[r²SCAN+rVV10] In2S3 (space group I41md): EFG V_zz (In) = -10.6 ×10²¹ V/m², η_Q(In) = 0.63, modulus of the indium nuclear quadrupole coupling e²Qq/h = 197 MHz, highest In NQR frequency = 31.8 MHz